Computed values

Within r2SCAN meta-GGA, Hf3Pd2Zn4 (C2/m) is found to have a R(450 nm) of 55 %, a R(550 nm) of 60 %, a R(633 nm) of 57 % and a R(650 nm) of 57 %. Within r2SCAN meta-GGA, InGa5N4 (R-3m) is found to have a net spin moment of 0.00 μ_B/atom. Li on Sr's site in SrCaF4 (R-3m) was studied in r2SCAN with HSE06 band edges (remark: further charges may be stable), where its photoluminescence linewidth at room temperature for recombination of a conduction-band electron with the defect in charge state 0 equals 1.05 eV. vacancy-ordered double perovskite Cs2SnCl6 (Fm-3m) was studied in r2SCAN+rVV10, where its m*$_{DOS}$ (electrons) equals 0.55 m₀, its effective conduction band density of states (300 K) equals 1e+19 cm⁻³, its splitting between the lowest and second-lowest conduction bands equals 3.83 eV, its hole effective mass m$_{p}$* equals 2.5 m₀, its density of states effective mass of holes equals 8.7 m₀ and its hole effective density of states (Nv) at room temperature equals 6.5e+20 cm⁻³. Within r2SCAN meta-GGA, Mo$_{2}$SrBaO$_{8}$ (#119) is found to have a high-frequency edge of the phonon DOS of 939 cm⁻¹, an average phonon frequency ⟨ω⟩ of 343 cm⁻¹, a Debye temperature Θ$_{D}$ based on the mean phonon frequency ⟨ω⟩ of 657 K, a largest phonon band gap of 411 cm⁻¹, a zero-point energy correction of 63.7 meV per atom and a constant-volume specific heat capacity at 298 K of 0.424 J g⁻¹ K⁻¹. C$_{30}$H$_{38}$O$_{6}$ (#2) was studied in r2SCAN+rVV10, where its effective mass of electrons along the crystallographic b axis equals 0.67 m₀. Na3AlS3 (P21/c) was studied in r2SCAN meta-GGA, where its electron m* at 9° relative to [10$\bar{1}$] equals 0.32 m₀, its electron m* at 23° relative to [101] equals 0.33 m₀ and its effective mass of electrons along the crystallographic b axis equals 0.35 m₀. Within time-dependent r2SCAN, Os$_{4}$Tc$_{4}$CN (#187) is found to have a TDDFT principal electron energy-loss peak position of 30.5 eV. Nb4W5Co (P4/mmm) was studied in WC, where its density of states within about 0.2 eV of the Fermi energy equals 0.720 states/eV per atom, its spin polarisation near the Fermi level equals -5.48 % and its maximum local spin moment equals 1.170 μ_B. Within r2SCAN meta-GGA, Sn$_{2}$PtMg$_{2}$ (#2) is found to have a ρλ product along the least favorable axis of 27.6 ×10⁻¹⁶ Ω m². Ta$_{5}$B$_{6}$ on top of Ga$_{2}$AsP(001) was studied in r2SCAN with HSE06 band edges (remark: this method failed its lab check), where its n-SBH equals 1.22 eV and its p-SBH equals 0.58 eV. Na4MgSi2Se6 (C2) (-1% uniaxial strain along [100]) was studied in HSE06 hybrid DFT (remark: doubtful), where its hole effective mass m$_{h}$* harmonically averaged over directions equals 1.335 m₀.